Simulation summary

Crystal, Symmetry, Functional, Result
Ru2AuAl3, P4/mmm, r2SCAN meta-GGA, unit cell volume 84.18 Å³; number of atoms in the cell 6
Bi2STeBr2, P3m1, PET-MAD-S 1.6+D3(BJ) (machine-learned potential), unit cell volume 193.7 Å³; number of atoms in the cell 6; volume per atom 32.29 Å³
FeRh4CuGa2, P4/mmm, DFT (PBEsol), conventional cell volume 104.4 Å³; number of atoms in the cell 8; volume per atom 13.05 Å³
BeCuAgCl4, I-4, GFN1-xTB (tight binding), unit cell volume (Z = 2) 334.5 Å³; volume per atom 23.89 Å³